Simulation summary

- P-3m1 Hf2N2S(0001) on Fd-3m Ge(111): r2SCAN+rVV10 with HSE06 band edges barrier height for holes going from the film to the substrate -1.47 eV, barrier height for electrons going from the substrate to the film -0.39 eV
- La2FeAuN (P4/mmm): DFT-r2SCAN heat of formation -0.88 eV atom⁻¹
- SrPt(PO4)2 (C2/m): DFT-r2SCAN electron Fröhlich parameter αe 5.80, average energy of the polar longitudinal-optic modes 39 meV
- BaSrAg5Al5 (Amm2): DFT-r2SCAN Ba 5p orbital occupancy per atom 6.0, barium 5p band centre (filled states only, Fermi level at zero) -13.86 eV, Ag 4d orbital occupancy per atom 9.8, silver 4d band centre (filled states only, Fermi level at zero) -5.45 eV, Al 3p orbital occupancy per atom 2.7, aluminum 3p band centre (filled states only, Fermi level at zero) -3.05 eV
- ordered ZnS0.2Te0.8 (No. 82): evGW0@r2SCAN lowest photon energy hν with α ≥ 10 μm⁻¹ 3.607 eV, reflectivity at 589 nm 22.36 %, n at 589 nm 2.794, extinction coefficient k at 589 nm 0.000, n at 193 nm 2.125, extinction coefficient k at 193 nm 2.442
- SrBa2Sb2 (No. 164): DFT-PBEsol B0 29 GPa
- CaTeF6 (No. 12): DFT-r2SCAN hole eff. mass (b direction) 1.9 mₑ, effective mass of holes at 2° to the c-axis 2.1 mₑ, hole effective mass mh* at 2° from the (100) normal 2.3 mₑ
- Mn2Li6O5F2 (No. 1): r2SCAN+U heat of formation -2.33 eV atom⁻¹